SrO [P63mc], on the lattice of BaO | r²SCAN | average first-shell bond length around the Sr site 2.626 Å